| Formula | Symmetry | Case | Method | Remark | Result |
|---|---|---|---|---|---|
| Mg₃RhSn₃ | P6₃/mmc | - | DFT (r2SCAN) | metallic, and in good metals electrons carry most of the heat | B/G 2.34; longitudinal speed of sound 3.98 km/s; sound velocity vT (shear mode) 2.08 km/s; average sound velocity 2.33 km/s; ΘD 250 K; κph,min 0.59 W/mK |
| double perovskite Ba₂MnMoO₆ | - | - | r²SCAN+U | - | Ba 5p PDOS per atom integrated over occupied states 5.9; centre of gravity of the occupied Ba 5p states with respect to the top of the valence band -11.58 eV; Mn 3d PDOS per atom integrated over occupied states 5.2; centre of gravity of the occupied Mn 3d states with respect to the top of the valence band -2.26 eV; Mo 4d PDOS per atom integrated over occupied states 3.3; centre of gravity of the occupied Mo 4d states with respect to the top of the valence band -5.10 eV |
| Se₀.₀₆₂Te₀.₉₃₈O₃ | R3̄c | random alloy | DFT (r2SCAN) | - | heat of formation -0.88 eV atom⁻¹ |
| Ag₂MnSnS₄ | I4̄ | - | DFT (r2SCAN) | - | ∂Eg/∂p 10.2 meV/GPa; theoretical hydrostatic deformation potential of the gap (dE_g/dlnV) -0.59 eV; theoretical hydrostatic deformation potential of the lowest direct gap (dE/d ln V) -0.59 eV; logarithmic volume derivative of the magnetic moment 0.08; hydrostatic bulk modulus 57.6 GPa |
| InAlP2 | P-4m2 | - | DFT (r2SCAN) | - | mean In Bader volume 20.8 Å3; mean Al Bader volume 6.6 Å3; mean P Bader volume 32.2 Å3 |
| MnPaSi₂O₈ | I4̄m2 | - | hybrid DFT (HSE06) | - | theoretical minimum direct band gap 1.18 eV |
| Nd₄O₄Se₃ | Amm2 | - | DFT (r2SCAN) | - | Nd 5d PDOS per atom integrated over occupied states 1.4; centre of gravity of the occupied Nd 5d states with respect to the top of the valence band -3.28 eV; O 2p PDOS per atom integrated over occupied states 4.8; centre of gravity of the occupied O 2p states with respect to the top of the valence band -3.05 eV; Se 4p PDOS per atom integrated over occupied states 4.5; centre of gravity of the occupied Se 4p states with respect to the top of the valence band -2.17 eV |
| (110) FeSi-type ruthenium monosilicide surface | P2₁3 | Si termination above RuSi | DFT (r2SCAN) | - | outward shift δz of outer Si atoms with respect to mid-slab -0.10 Å |
| CsErZnSe₃ | Cmcm | - | r²SCANh | - | heat of formation -1.71 eV atom⁻¹ |
| D022 titanium trialuminide | I4/mmm | - | PBEsol+SOC | - | DOS near EF (about ±0.4 eV) 0.462 states/eV per atom |
| Li₂SnSe₃ | Cc | - | r²SCAN+rVV10 shifted to the HSE06 gap | - | RI (long-wavelength limit) 2.33; ε_inf 5.44; refractive index n (λ = 589 nm) 2.56; zero-frequency electronic birefringence Δn(0) 0.043; birefringence Δn at 589 nm 0.066; photon energy at which the direct absorption coefficient reaches 1 μm⁻¹ 2.28 eV |
| Na₄HClBr₂ | P2/m | - | DFT (r2SCAN) | - | hole effective mass (harmonic mean over directions) 2.295 m_e |
| MgCd₂Te₃ | Cc | bands: r2scan, direction: fastest, kelvin: 300, field: 100, length: 50 | Monte Carlo on r²SCAN's valleys | - | mean electron velocity over the first 50 nm of travel (E = 100 kV/cm) 3.14 10⁷ cm/s; electron mobility parallel to the electric field (Monte Carlo) 700 cm²/Vs |
| MgTe | F-43m | Li on Mg's site, in the growth that favours it most | r²SCAN+rVV10 with HSE06 band edges | further charges may be stable | defect formation energy with EF halfway between the VBM and CBM 0.15 eV |
| Sr5Ti2N6 | C2/c | Nb on Ti's site | r²SCAN with HSE06 band edges | further charges may be stable | unpaired electron count at charge +1 0.00; unpaired electron count at charge 0 1 |
| Rb2Cu2ZrTe4 | C222 | - | r²SCAN+rVV10 | - | bulk modulus B 28 GPa |